Calculated properties

Q: What does LDA give for C34H22S4 (#12) (pressurized to 0.5 GPa)?
A: The reciprocal of the direction-averaged inverse hole effective mass is 1.171 m_0.

Task: estimate the r2SCAN result for AgNa2YCl6 (R3) (remark: doubtful).
Answer: reciprocal of the direction-averaged inverse hole effective mass 4.124 m_0

Task: estimate the r2SCAN result for LaTlTe2 (#166).
Answer: reciprocal of the direction-averaged inverse hole effective mass 0.294 m_0, isotropic shear modulus μ (Hill approximation) 17.20 GPa, Hill-averaged Young's modulus 43.48 GPa, elastic stiffness constant C11 54.36 GPa and elastic stiffness constant C12 16.26 GPa

Task: estimate the LAK result for Pb3Ge5Se2Te6 (#8) (uniaxial strain ε = +0.5% along [100]) (remark: doubtful).
Answer: reciprocal of the direction-averaged inverse hole effective mass 0.296 m_0

Task: estimate the optB88-vdW result for C18H15NO2 (P21) (at 1.5 GPa).
Answer: reciprocal of the direction-averaged inverse hole effective mass 4.315 m_0

Q: What does r²SCAN+D3(BJ) give for C15H15N3O2 (#2) (pressurized to 4 GPa)?
A: The reciprocal of the direction-averaged inverse hole effective mass is 2.179 m_0.

Q: What does HSEsol give for Ag4C2SO5 (#6) (remark: doubtful)?
A: The reciprocal of the direction-averaged inverse hole effective mass is 0.901 m_0.

Task: estimate the GLLB-SC result for HfPt2Se6 (#12).
Answer: reciprocal of the direction-averaged inverse hole effective mass 0.573 m_0